According to r²SCAN, Cm(SO₄)(OH) (space group P2₁/c) has a largest spin moment within a sphere of 6.47 μB and a best other order less best altermagnet of -5.0 meV per magnetic atom.